Simulation summary

- La₂Pt₃ in Immm, no. 71: DFT-r2SCAN plasma frequency 4.24 eV, rms Fermi velocity 5.47 ×10⁵ m/s, resistivity times mean free path 16.0 ×10⁻¹⁶ Ω m², lowest plasma frequency 3.57 eV, highest plasma frequency 4.73 eV, resistivity times mean free path along best axis 13.0 ×10⁻¹⁶ Ω m²
- WNi₂Rh in Pnma, no. 62: DFT-r2SCAN plasma frequency 3.24 eV, rms Fermi velocity 2.80 ×10⁵ m/s, resistivity times mean free path 14.5 ×10⁻¹⁶ Ω m², lowest plasma frequency 2.55 eV, highest plasma frequency 3.55 eV, resistivity times mean free path along best axis 11.8 ×10⁻¹⁶ Ω m²
- La₂Zn in I4/mmm, no. 139: DFT-r2SCAN plasma frequency 3.97 eV, rms Fermi velocity 5.15 ×10⁵ m/s, resistivity times mean free path 16.9 ×10⁻¹⁶ Ω m², lowest plasma frequency 3.53 eV, highest plasma frequency 4.17 eV, resistivity times mean free path along best axis 15.1 ×10⁻¹⁶ Ω m²
- La₂TiIr₃Ge₄ in P4̄m2, no. 115: DFT-r2SCAN plasma frequency 3.65 eV, rms Fermi velocity 3.70 ×10⁵ m/s, resistivity times mean free path 15.6 ×10⁻¹⁶ Ω m², lowest plasma frequency 2.09 eV, highest plasma frequency 4.21 eV, resistivity times mean free path along best axis 12.5 ×10⁻¹⁶ Ω m²
- Ba₂Co₁₂Si₇ in P6̄, no. 174: DFT-r2SCAN plasma frequency 1.83 eV, rms Fermi velocity 1.62 ×10⁵ m/s, resistivity times mean free path 26.8 ×10⁻¹⁶ Ω m², lowest plasma frequency 1.45 eV, highest plasma frequency 2.41 eV, resistivity times mean free path along best axis 16.4 ×10⁻¹⁶ Ω m²
- La₆Au₂CN in P2₁/c, no. 14: DFT-r2SCAN plasma frequency 2.58 eV, rms Fermi velocity 2.95 ×10⁵ m/s, resistivity times mean free path 23.3 ×10⁻¹⁶ Ω m², lowest plasma frequency 2.28 eV, highest plasma frequency 2.92 eV, resistivity times mean free path along best axis 19.3 ×10⁻¹⁶ Ω m²
- SrIrPtGa₂ in P4/nmm, no. 129: DFT-r2SCAN plasma frequency 4.37 eV, rms Fermi velocity 6.05 ×10⁵ m/s, resistivity times mean free path 16.0 ×10⁻¹⁶ Ω m², lowest plasma frequency 2.87 eV, highest plasma frequency 4.95 eV, resistivity times mean free path along best axis 12.5 ×10⁻¹⁶ Ω m²
- TaCoRh₂ in P4/mmm, no. 123: DFT-r2SCAN plasma frequency 4.60 eV, rms Fermi velocity 4.74 ×10⁵ m/s, resistivity times mean free path 12.4 ×10⁻¹⁶ Ω m², lowest plasma frequency 4.41 eV, highest plasma frequency 4.95 eV, resistivity times mean free path along best axis 10.6 ×10⁻¹⁶ Ω m²